Ba2AgCoN2 (Pmmm) | DFT-r2SCAN | unit cell volume: 123.5 Å³ | number of atoms in the cell: 6
Ag2Cu3NiSn2 (Pm) | DFT-PBE | volume of the conventional unit cell: 128.2 Å³ | number of formula units Z: 1 | volume per atom: 16.03 Å³
Cs2CaH4 (I4/mmm) | PET-MAD-S 1.6+D3(BJ) (machine-learned potential) | unit cell volume: 320.1 Å³ | number of atoms in the cell: 14 | volume per atom: 22.86 Å³
LaCo2B6 (Immm) | DFT-r2SCAN | unit cell volume (18 atoms): 166.5 Å³
Rb2AgAuH6 (I4/mmm) | DFT-PBEsol | volume of the unit cell (20 atoms): 303.0 Å³
delta-aluminium oxyhydroxide (Pmn21) | DFT-HSE06 | unit-cell volume (8 atoms): 56.40 Å³
NiCuZnSn (F-43m) | DFT-r2SCAN | unit-cell volume: 224.6 Å³ | number of formula units Z: 4
NaBeP (P63/mmc) | vdW-DF3-opt1 | unit-cell volume: 101.1 Å³ | number of atoms in the cell: 6
In3Bi2 (P-3m1) | DFT-HSE06 | unit cell volume: 163.4 Å³ | number of formula units Z: 1 | volume per atom: 32.69 Å³
La6GaSn2 (P-62m) | PET-OMAD-S (machine-learned potential) | cell volume V: 278.3 Å³ | number of atoms in the cell: 9 | volume per atom: 30.92 Å³
CsKH2Br4 (I422) | SCAN | unit cell volume: 501.8 Å³ | number of formula units Z: 2
BiSnF5 (P21/c) | r2SCAN+rVV10 | cell volume V: 416.9 Å³ | number of atoms in the cell: 28
Mg2Zn7Sn2TeO16 (C2) | DFT-HSE06 | cell volume V (Z = 4): 1275 Å³
Fe8Ti3O16 (Cc) | r2SCAN+U | conventional cell volume (Z = 4): 1193 Å³
CePtGe2 (Immm) | DFT-r2SCAN | unit-cell volume: 650.2 Å³ | number of atoms in the cell: 32 | volume per atom: 20.32 Å³
UPt3Be2 (P6/mmm) | DFT-PBE | volume of the unit cell (Z = 1): 90.96 Å³ | volume per atom: 15.16 Å³